La₂Au₂CuPt₃ [Cm]
functional: r2SCAN
shortest Pt–neighbor distance in the first coordination shell: 2.512 Å
maximum first-shell Pt–neighbour separation r_max: 3.189 Å